Simulation summary

PBEsol gives trigonal Cu2In (P-3m1) a unit cell volume of 46.01 Å³, a number of atoms in the cell of 3 and a volume per atom of 15.34 Å³.

r2SCAN gives tetragonal ThLiGe (I4/mmm) a unit-cell volume of 281.0 Å³ and a number of atoms in the cell of 12.

r2SCAN+rVV10 predicts that orthorhombic Sn3BaS4 (Cmcm) has a conventional cell volume of 897.0 Å³ and a number of formula units Z of 4.

rSCAN predicts that hexagonal Al2Ta (P6/mmm) has a volume of the unit cell of 48.10 Å³ and a number of atoms in the cell of 3.

PBEsol gives rhombohedral Tl2Pt3SeS (R3m) a cell volume (hexagonal axes, 21 atoms) of 425.5 Å³.

PBEsol predicts that trigonal HgZnAsBr (P3m1) has a unit cell volume of 107.6 Å³, a number of formula units Z of 1 and a volume per atom of 26.90 Å³.

r2SCAN predicts that tetragonal Co2LaBaO5 (P4/mmm) has a unit cell volume (9 atoms) of 118.5 Å³.

PET-OMAD-S+D3(BJ) (machine-learned potential) gives trigonal ordered GaSe0.75S0.25 (P3m1) a volume of the unit cell of 177.9 Å³ and a number of atoms in the cell of 8.